Simulation summary

Within DFT (r2SCAN), a (001)-oriented surface of tetragonal AgSr2Zn7 in P-4m2 (outermost layer Sr, subsurface Zn and 2 Zn) is found to have a work function of 2.3 eV.